formula, symmetry, method, enthalpy of formation [eV per atom]
PtInGa, Pnma, r²SCAN, -0.58
triclinic Al15AsBeHf7O40, "P1, #1", r2SCAN0, -3.32
MgBe3SiN4, P21/m, r²SCAN, -1.20
cubic Ba2InO6Sb, "Fm-3m, #225", r²SCAN, -2.41
orthorhombic O5Sb2Sn2, "Cmc21, #36", r2SCAN+rVV10, -1.51
monoclinic F7GePu, "P21, #4", r²SCAN, -3.33
AlB, P2/m, r²SCAN, -0.01
triclinic BaCs2O12Pu3, "P-1, #2", r²SCAN, -2.62